Calculated properties

r²SCAN run on CaIn4Pb5 (Cmmm), (010) surface finished: work function φ = 3.80 eV
r²SCAN run on tetragonal La2MgIr3Ge4 (P-4m2, No. 115) (remark: metallic, and in good metals electrons carry most of the heat) finished: B/G ratio = 2.84, compressional wave velocity = 4.38 km s⁻¹, transverse sound velocity = 2.15 km s⁻¹, mean sound velocity v_m = 2.41 km s⁻¹, Debye temperature = 267 K, minimal lattice thermal conductivity (k_min) = 0.67 W m-1 K-1
GGA-PBEsol run on monoclinic CaWO4 (P2/c, No. 13), neutral O vacancy (VO) (4-fold site), 24-atom host supercell, chemical potentials taken from the elemental phases finished: ΔE_f = 5.27 eV
r²SCAN run on rhombohedral BaCuZn2 (R-3m, No. 166) finished: absorptive part of the interband relative permittivity at 3 eV = 5.0, absorptive part of the interband relative permittivity at 5 eV = 4.0
r²SCAN+U run on tetragonal FeInNpO6 (P4_2nm, No. 102) finished: magnitude of m_s(Fe) with SOC = 4.01 μ_B, magnitude of m_s(Np) with SOC = 1.08 μ_B, total spin moment (SOC included) = 5.94 μB per formula unit
r²SCAN run on Y2ZrAu6 (C2/m) finished: Fermi-level DOS including spin-orbit effects = 0.38 per eV per atom
r²SCAN+rVV10 and r²SCAN run on monoclinic MoO3 (Pc, No. 7) finished: strongest infrared line wavenumber = 684 cm-1, integrated IR intensity (strongest peak) = 2295 km/mol, summed IR intensity ΣI_IR = 7654 km/mol, max. polar LO freq. = 1019 cm-1
r²SCAN run on brookite TiO2 (Pbca) finished: electron band mass = 1.50 m₀ [measured: TiO2 (anatase, I41/amd): electron mass 1 m_e (single crystal)]
r²SCAN+rVV10 run on P(010) (Cmce) on a CaGeN2(001) (I-42d) substrate finished: work of interfacial separation = 1.13 J m⁻², minimum interfacial distance = 1.58 Å, interface dipole barrier = 1.02 eV
r²SCAN+rVV10 run on monoclinic GaZr2Te4 (C2/m, No. 12) finished: elastic constant C44 = 25.0 GPa, elastic constant C55 = 18.4 GPa, elastic constant C66 = 20.2 GPa, elastic constant C15 = -2.4 GPa, elastic constant C25 = -1.6 GPa, elastic constant C35 = -8.5 GPa
HSE run on Gd2(CN2)3 (R-3c) finished: calculated lowest direct bandgap = 5.30 eV
r²SCAN run on hexagonal Yb2Cu4As3 (P-62m, No. 189) finished: absorptive part of the interband relative permittivity at 0.5 eV = 28, absorptive part of the interband relative permittivity at 0.75 eV = 21, absorptive part of the interband relative permittivity at 1 eV = 9.4, absorptive part of the interband relative permittivity at 1.25 eV = 8.5, absorptive part of the interband relative permittivity at 1.5 eV = 15, absorptive part of the interband relative permittivity at 2 eV = 9.8
HSE run on BaNbF6 (P-1) finished: maximum absolute local magnetic moment on Nb (atomic-sphere integration) = 0.47 μ_B
r²SCAN run on orthorhombic ZrNi2 (Cmcm, No. 63) finished: lightness (L*) = 81, CIELAB red-green coordinate a* = 1, CIE 1976 b* coordinate = 0.00, chroma (C*_ab) = 1
r²SCAN run on hexagonal CaPt2Si (P6_222, No. 180) finished: unscreened free-carrier plasma energy ħω_p = 2.65 eV, lowest volume plasmon energy E_p = 12.64 eV, absorptance averaged over the solar spectrum in the opaque limit = 48 %, luminous transmittance of a 10 nm thick film = 35 %, spectral extent of optical hyperbolicity = 0.00 eV, average interband contribution to Im(ε) in the 800–2500 nm range = 27
r²SCAN run on orthorhombic ScMg2 (Cmcm, No. 63) finished: mean Sc Bader volume = 19.0 Å³, mean Mg Bader volume = 25.3 Å³
r²SCAN+rVV10 run on monoclinic RhIrTe4 (P2/m, No. 10) finished: lightness (L*) = 77, CIELAB red-green coordinate a* = 0.00, CIE 1976 b* coordinate = -2, chroma (C*_ab) = 2
HISS run on Pb4CdS5 (I4), (110) surface, 19.4 Å film finished: calculated band gap = 2.02 eV
GGA-PBEsol run on tetragonal V2FeRu (P4/mmm, No. 123), superlattice period 1 + 1 finished: heat of formation = -0.18 eV/atom
HSE run on Ca2TaPt4Si3 (P-4m2) finished: lowest ω_opt(Γ) (< 0 if imaginary) = 62.11 cm-1
GGA-PBEsol run on Ti6O11Cl (Cm), far pair finished: d_min(Cl–Cl) = 4.756 Å
r²SCAN+rVV10 run on Ge(110) (Fd-3m) on a CuGaSe2(110) (I-42d) substrate finished: work of separation (WoS) = 1.61 J m⁻², minimum distance across the interface = 2.30 Å, interface dipole potential step = 0.04 eV
r²SCAN+U+rVV10 run on BaSr2MnCl8 (P2/m) finished: magnetisation μ_0M = 0.16 T
r²SCAN run on MgO, Al–Li complex (AlMg–LiMg) finished: lowest energy found relative to the nearest-neighbour configuration for defects 4.21 Å apart in charge state 0 = -0.06 eV